Calculated properties

Crystal  Space group  Case  Method  Remark  Result  measured
hexagonal GaLuO3  #185  -  r²SCAN  -  average QTAIM charge of Lu 2.21 e; average QTAIM charge of Ga 1.95 e; average QTAIM charge of O -1.39 e  -
rhombohedral silver thioaluminate  #166  -  r²SCAN  -  ΔE_hull 57 meV atom⁻¹; E_coh 3.95 eV per atom; mass density 4.20 g/cm^3  AgAlS2 (chalcopyrite, I-42d): density = 3.94 g/cm³
Fm-3m KF(100) on F-43m CdTe(110)  -  -  r2SCAN+rVV10  -  W_sep 0.224 J/m2; minimum distance across the interface d_min 2.27 Å; interfacial dipole -1.49 eV  -
rhombohedral BiSnGaTe  #160  -  r2SCAN+rVV10  -  ΔHf -0.13 eV per atom  -
ZnGa2S4  P-42m  Mg on Ga's site  r2SCAN with HSE06 band edges  further charges may be stable  (-/0) charge transition level above the VBM 0.67 eV; (-/0) charge transition level below the CBM 2.50 eV  -
monoclinic TaHfLaN3  #11  -  r²SCAN  -  σ_abs/V for a small spherical nanoparticle in water at λ = 400–700 nm 14 μm²/μm³; σ_abs/V for a small spherical nanoparticle in water at λ = 700–1350 nm 8.0 μm²/μm³  -
monoclinic AgRb2As3Se6  #14  Se vacancy, lattice site 4e (0.25, 0.58, 0.96), growth environment where the defect forms most readily  r2SCAN+rVV10 with HSE06 band edges  further charges may be stable  E_f(q = +2, EF = E_VBM) 0.24 eV; E_f(q = +1, EF = E_VBM) 0.58 eV; E_f(q = 0, EF = E_VBM) 0.72 eV  -
SrSc2TiS6  Cm  no spin  r²SCAN  -  ΔHf -1.98 eV per atom  -
trigonal Nb3TeAt7  #156  -  r2SCAN+rVV10  -  ΔHf -0.44 eV per atom  -
orthorhombic Fe2Ti4As3 (122) surface  #38  -  r²SCAN  -  γ_surf 1.61 J/m2  -
monoclinic InSbSe  #8  Br on the Se site, Wyckoff 2a (0.89, 0, 0.22), at the chemical potential limit that most favors the defect  r2SCAN+rVV10 with HSE06 band edges  -  defect formation energy at mid-gap 0.62 eV  -
orthorhombic AgY2S  #63  -  r²SCAN  metallic, and in good metals electrons carry most of the heat  electronic thermal conductivity κe at 300 K estimated using the Wiedemann-Franz law 18 W/(m K); B/G ratio 2.60; speed of longitudinal sound waves 4.67 km s⁻¹; vt 2.36 km s⁻¹; average sound velocity 2.64 km s⁻¹; Debye temperature θD 276 K; minimum lattice thermal conductivity 0.64 W/(m K)  -
rhombohedral SnCdF6  #148  Nb on the Sn site  r2SCAN with HSE06 band edges  further charges may be stable  (0/+) charge transition level above the VBM 5.32 eV  -
tetragonal Sn2Pu  #141  -  r²SCAN  -  maximum local moment m_max 5.16 Bohr magnetons; Js 0.00 T; modulus of the electron spin polarization P(EF) 0.00 %; energy by which FM order is favored over the best competing order -36 meV per magnetic atom  -
triclinic PbSnCu8Pt6  #2  (001) in-plane biaxial strain of -1.5%  r²SCAN  -  DOS near EF (about ±0.4 eV) 0.316 states/eV per atom; strain energy 4.570 meV atom⁻¹; mean biaxial stress (tension positive) -3.467 GPa  -
cubic BiCoTi  #216  calculated at 300 K  r²SCAN  -  wavenumber below which vibrational modes carry 50% of the heat current 72 cm⁻¹; wavenumber below which vibrational modes carry 90% of the heat current 111 cm⁻¹  -
tetragonal Zn4Ni5Nb  #123  -  r²SCAN  -  Nb-4d N(EF) per eV per Nb atom 0.92; Ni-3d N(EF) per eV per Ni atom 0.43; Zn-3d N(EF) per eV per Zn atom 0.009  -
orthorhombic Al3Au8Cu2  #65  -  r²SCAN  -  R(450 nm) 69 %; R(550 nm) 76 %; R(633 nm) 83 %; R(650 nm) 83 %  -
Ca2NiGe  R3m  -  HSE06  -  theoretical E_gap 0.00 eV  -
cubic Co7Ti4Si6  #229  temperature: 300  PET-MAD, anharmonic (SCPH), static frequency at 300 K, on a structure that the potential relaxed and DFT didn't  -  static frequency of the lowest-lying zone-centre optic mode at 300 K by SCPH with a machine-learning interatomic potential 72 cm⁻¹  -
Ti2Mn2Ir2GaGe  P-4m2  -  r2SCAN+SOC  -  local orbital moment on Ir for spin quantisation along the c axis 0.007 Bohr magnetons  -
CsMg4PAs2  P4/mmm  -  MACE-MPA-0 (machine-learned potential)  -  G_Hill 13.97 GPa; E_VRH 34.30 GPa; stiffness matrix element C11 58.28 GPa; stiffness matrix element C12 13.22 GPa; stiffness matrix element C13 5.39 GPa; stiffness matrix element C33 33.35 GPa  -
SrCaHf2O6  Pmc21  -  r²SCAN  -  hole effective mass along a 2.6 mₑ; mh* along c 3.5 mₑ; hole effective mass along the b axis 5.6 mₑ  -
orthorhombic AgPdO2  #47  -  BEEF-vdW  -  volume per atom 14.5 Å³ per atom  -
trigonal Lu2H2ClI3  #156  -  HSE06+D3  -  theoretical E_gap 4.05 eV  -
orthorhombic TaAg3Se2S2  #35  conduction electrons  r2SCAN+SOC  -  maximum PF/τ at 300 K 15 ×10¹⁰ W/(m K² s); maximum PF/τ at 600 K 23 ×10¹⁰ W/(m K² s); maximum PF/τ at 900 K 23 ×10¹⁰ W/(m K² s)  -
Pm-3m LaSn3(100) on Pna21 CdP2(100)  -  -  r2SCAN+rVV10 with HSE06 band edges  this method failed a lab check: a barrier's change between two metals on one substrate  n-type SBH 1.02 eV; p-type SBH 1.09 eV  -
monoclinic Ag2Y5  #15  -  r²SCAN  -  average QTAIM charge of Y 1.10 e; average QTAIM charge of Ag -2.75 e  -
trigonal In4NP2As  #156  -  r²SCAN  -  lowest Γ-point phonon frequency excluding acoustic modes (imaginary reported as negative) 38.19 cm⁻¹  -
rhombohedral BiLuBa2O6  #148  p-type carriers  r2SCAN+SOC  -  S (600 K, doping 1e+18 cm⁻³) 809 μV/K; S (600 K, doping 1e+19 cm⁻³) 611 μV/K; S (600 K, doping 1e+20 cm⁻³) 412 μV/K; S (600 K, doping 1e+21 cm⁻³) 216 μV/K  -
orthorhombic palladium(II) selenite  #62  -  r²SCAN  -  electron density-of-states effective mass 1.8 mₑ; effective conduction band density of states (300 K) 6e+19 per cm³; E_CB2 − E_CB1 0.12 eV; hole effective mass mp* 2.2 mₑ; density of states effective mass of holes 3.9 mₑ; effective density of states for holes at T = 300 K 1.9e+20 per cm³  -
trigonal TiHf2SiC4  #156  -  PBEsol  -  ΔHf -0.12 eV per atom  -